CuBa2TeO6 in C2/m by PBE0 (remark: the highest polar mode's) -> TO phonon frequency at Γ 733 1/cm